- LaGaSi (space group I41md): PET-OMAD-S (machine-learned potential) volume of the conventional unit cell 260.3 Å³, number of formula units Z 4
- monoclinic Mn1 Na2 O4 V1 (space group C2/m): PBE+U volume of the conventional unit cell (Z = 4) 363.2 Å³, volume per atom 11.35 Å³
- tetragonal Al1 As16 Mg8 Sn7 (space group I-4): DFT (r2SCAN) volume of the conventional unit cell (Z = 2) 1745 Å³
- cubic Ba4 Cu1 (space group Pm-3m): WC volume of the conventional unit cell (5 atoms) 252.3 Å³